Q: What does r²SCAN+rVV10 give for C3H5KN4O3S (space group P21/c)?
A: The repeat distance per layer in the bulk is 9.59 angstrom and the minimum interlayer atom–atom distance is 2.30 angstrom.

Task: estimate the r²SCAN+rVV10 result for Cs2RbO (space group C2/m, monoclinic).
Answer: repeat distance per layer in the bulk 8.07 angstrom and minimum interlayer atom–atom distance 4.91 angstrom